Computed values

Q: What does r2SCAN give for tungsten-molybdenum metallic glass (55 at.% W and 45 at.% Mo) (remark: a learned potential made the glass; some cells are partly ordered)?
A: The harmonic c_V at 500 K is 0.170 J/(g K) and the harmonic c_V at 600 K is 0.171 J/(g K).

Q: What does r2SCAN give for Ag5Cl2F3 [C2/m]?
A: The silver 4d occupation number per atom is 9.9, the centroid of the occupied Ag 4d PDOS (E_VBM = 0) is -1.85 eV, the chlorine 3p occupation number per atom is 5.5, the centroid of the occupied Cl 3p PDOS (E_VBM = 0) is -3.59 eV, the fluorine 2p occupation number per atom is 5.7 and the centroid of the occupied F 2p PDOS (E_VBM = 0) is -3.89 eV.